Computed values

## LaPd2Si2 (space group I4/mmm, #139), (112) surface plane
the study of adsorption in HSE06+D4 (starting from r²SCAN's structures) results
hydrogen adsorption energy E_ads at the HSE06-D4 level: -0.619 eV

## HfZr2N4 (space group Cmcm, #63), (001) surface plane
the study of adsorption in HSE06+D4 (starting from r²SCAN's structures) results
remark: at this coverage
hydrogen adsorption energy E_ads at the HSE06-D4 level: -1.28 eV

## SrSn2O3 (space group Pcca, #54), (010) surface plane
the study of adsorption in HSE06+D4 (starting from r²SCAN+rVV10's structures) results
hydrogen adsorption energy E_ads at the HSE06-D4 level: 0.89 eV